Computed values

Formula & Symmetry & Theory & Frohlich mass (hole) [m_e] & Frohlich mass (electron) [m_e] \\
\hline
pyrochlore Sc$_{2}$Si$_{2}$O$_{7}$ & Fd$\bar{3}$m, cubic & r2SCAN meta-GGA & 2.4 & 5.2 \\